orthorhombic ordered TlI0.5Br1.5 [Ibam, No. 72]
functional: r2SCAN+rVV10 shifted to the HSE06 gap
calculated energy difference ΔE (absorption onset minus band gap): 0.25 eV
direct absorption edge (α = 10 μm⁻¹): 2.88 eV
absorption coefficient at 589 nm from direct transitions: 0.00 per μm
photovoltaic efficiency limit of a 0.5 μm film from direct optical transitions: 9.3 %

monoclinic Ca6Bi3P [P21/c, No. 14]
functional: r2SCAN+rVV10 shifted to the HSE06 gap
calculated energy difference ΔE (absorption onset minus band gap): 0.24 eV
direct absorption edge (α = 10 μm⁻¹): 1.78 eV
absorption coefficient at 589 nm from direct transitions: 23 per μm
photovoltaic efficiency limit of a 0.5 μm film from direct optical transitions: 26.4 %

orthorhombic Ca2MnAs2 [Cmc21, No. 36]
functional: r2SCAN shifted to the HSE06 gap
calculated energy difference ΔE (absorption onset minus band gap): 0.37 eV
direct absorption edge (α = 10 μm⁻¹): 2.39 eV
absorption coefficient at 589 nm from direct transitions: 0.68 per μm
photovoltaic efficiency limit of a 0.5 μm film from direct optical transitions: 16.4 %

monoclinic CsIr(PO4)2 [C2/m, No. 12]
functional: r2SCAN shifted to the HSE06 gap
calculated energy difference ΔE (absorption onset minus band gap): 0.02 eV
direct absorption edge (α = 10 μm⁻¹): 1.57 eV
photovoltaic efficiency limit of a 0.5 μm film from direct optical transitions: 31.0 %

monoclinic K3Bi2PuTe6 [C2/m, No. 12]
functional: r2SCAN+rVV10 shifted to the HSE06 gap
calculated energy difference ΔE (absorption onset minus band gap): 0.47 eV
direct absorption edge (α = 10 μm⁻¹): 3.30 eV
absorption coefficient at 589 nm from direct transitions: 0.00 per μm
photovoltaic efficiency limit of a 0.5 μm film from direct optical transitions: 6.4 %

monoclinic Rb2Sr2US6 [C2/m, No. 12]
functional: r2SCAN+rVV10 shifted to the HSE06 gap
calculated energy difference ΔE (absorption onset minus band gap): 0.38 eV
direct absorption edge (α = 10 μm⁻¹): 2.93 eV
absorption coefficient at 589 nm from direct transitions: 0.00 per μm
photovoltaic efficiency limit of a 0.5 μm film from direct optical transitions: 7.2 %

orthorhombic Rb2UOS3 [Immm, No. 71]
functional: r2SCAN shifted to the HSE06 gap+SOC
calculated energy difference ΔE (absorption onset minus band gap): 0.08 eV
direct absorption edge (α = 10 μm⁻¹): 2.28 eV
absorption coefficient at 589 nm from direct transitions: 6.1 per μm
photovoltaic efficiency limit of a 0.5 μm film from direct optical transitions: 31.2 %

orthorhombic MgCoPdO4 [Imma, No. 74]
functional: r2SCAN+U shifted to the HSE06 gap
calculated energy difference ΔE (absorption onset minus band gap): 0.63 eV
direct absorption edge (α = 10 μm⁻¹): 2.33 eV
absorption coefficient at 589 nm from direct transitions: 6.3 per μm
photovoltaic efficiency limit of a 0.5 μm film from direct optical transitions: 15.4 %